Simulation summary

r2SCAN+rVV10 run on AlCl2N3 (No. 2) finished: average volume per atom = 16 Å³ per atom
r2SCAN+rVV10 run on SbCH3Cl2 (No. 11) finished: theoretical E_gap = 3.0 eV